Calculated properties

r2SCAN meta-GGA gives the (100) surface of BaLaMgRuO6 (I-4) a surface IP of 5.5 eV.
DFT-LDA gives a sheet of InGa3Se4 (Cm) (1 layer) (remark: doubtful) a surface IP of 5.9 eV.